Calculated properties

With r2SCAN, we obtain for Nd₂MgGe₂ [P4/mbm] a phonon-limited resistivity at 300 K along the best direction of 43.77 μΩ cm.

Calculations on rock-salt HfN [Fm-3m] with r2SCAN yield a phonon-limited resistivity at 300 K along the best direction of 15.64 μΩ cm.

Calculations on Li₂Y₂MgZr₃N₇ [R3m] (spin-orbit: if heavy) with r2SCAN yield a phonon-limited resistivity at 300 K along the best direction of 34.75 μΩ cm, a ratio of the highest to the lowest resistivity by direction of 76.39, a phonon-limited resistivity at 77 K by Ziman's formula in r2SCAN, with any correction for spin-orbit coupling of 3.19 μΩ cm, a rise of the phonon-limited resistivity with temperature at 300 K in r2SCAN, with any correction for spin-orbit coupling of 0.469 % per K, a Drude lifetime of the electrons at 300 K in r2SCAN, with any correction for spin-orbit coupling of 11.1 fs and a plasma energy in r2SCAN, with any correction for spin-orbit coupling of 2.92 eV.

With r2SCAN, we obtain for C49 zirconium disilicide a phonon-limited resistivity at 300 K along the best direction of 12.42 μΩ cm, a ratio of the highest to the lowest resistivity by direction of 2.76, a phonon-limited resistivity at 77 K by Ziman's formula in r2SCAN of 1.38 μΩ cm, a rise of the phonon-limited resistivity with temperature at 300 K in r2SCAN of 0.411 % per K, a Drude lifetime of the electrons at 300 K in r2SCAN of 20.7 fs and a plasma energy in r2SCAN of 3.74 eV.